Simulation summary

| Crystal | Space group | Method | Remark | Result |
|---|---|---|---|---|
| Ba3ScAlO6 | Cmmm | rigid-ion Morse (force field) | - | cell volume V (44 atoms) 692.4 Å³ |
| Cd2ZnMg2O5 | Imm2, No. 44 | HISS | - | cell volume V 265.2 Å³; number of formula units Z 2 |
| Co2FeS4 | Fd-3m | PBE | - | cell volume V 831.0 Å³; number of formula units Z 8 |
| krypton | R-3m, No. 166 | r2SCAN+D3(BJ)-ATM+SOC | - | cell volume V (hexagonal axes) 419.8 Å³; number of atoms in the cell 9 |
| GaNiV | I4mm, No. 107 | PBEsol | - | cell volume V 73.53 Å³; number of formula units Z 2 |
| YAg | Pm-3m | vdW-DF-cx | - | cell volume V 46.20 Å³; number of formula units Z 1 |
| Zn4P2Te | Fd-3m | r2SCAN+rVV10 | - | cell volume V 1160 Å³; number of formula units Z 8 |
| MgLiAs | F-43m, No. 216 | PBEsol+D3 | - | cell volume V (12 atoms) 230.6 Å³ |
| Si6CSn4Ge | P1, No. 1 | r2SCAN | - | cell volume V 269.8 Å³; number of atoms in the cell 12 |
| HfSr2Se4 | Pbam, No. 55 | PET-OMat-S (machine-learned potential) | - | cell volume V (14 atoms) 403.0 Å³ |
| Sn4CoFe | I422, No. 97 | BEEF-vdW | doubtful | cell volume V 232.9 Å³; number of formula units Z 2 |
| Y3N2 | P-3m1, No. 164 | r2SCAN | - | cell volume V (5 atoms) 92.10 Å³ |
| Lu2PdAg | P4/mmm | PET-OMat-S (machine-learned potential) | - | cell volume V (Z = 1) 85.93 Å³ |
| HfGeO4 | P-4m2 | PBE | - | cell volume V (Z = 1) 65.34 Å³ |
| Eu7Au3 | P63mc | r2SCAN | - | cell volume V (Z = 2) 659.2 Å³ |
| SrPH | R3m, No. 160 | r2SCAN | - | cell volume V (hexagonal axes, Z = 3) 188.3 Å³ |
| Ca3LaY3O9 | R3 | PBEsol | - | cell volume V (hexagonal axes) 735.2 Å³; number of formula units Z 3; volume per atom 15.32 Å³ |
| NaFeO2 | Cc | r2SCAN+U | - | cell volume V (32 atoms) 428.2 Å³ |
| Al3NiRu2 | P4/mmm, No. 123 | MACE-MPA-0 (machine-learned potential) | - | cell volume V (6 atoms) 78.76 Å³ |
| Ni2Rh3 | C2/m, No. 12 | MACE-MPA-0 (machine-learned potential) | - | cell volume V (Z = 2) 131.1 Å³; volume per atom 13.11 Å³ |
| C4H12F4O2S2Sn2 | P-1, No. 2 | rVV10 | - | cell volume V 304.9 Å³; number of formula units Z 1 |
| Tl2W3MoO12 | C2/m | r2SCAN+U | - | cell volume V 551.2 Å³; number of atoms in the cell 36 |
| Sn2ZnO3 | Pmn21 | r2SCAN+D3(BJ) | - | cell volume V 219.3 Å³; number of atoms in the cell 12 |
| TmPt2 | Fd-3m | rVV10 | - | cell volume V (24 atoms) 460.1 Å³; volume per atom 19.17 Å³ |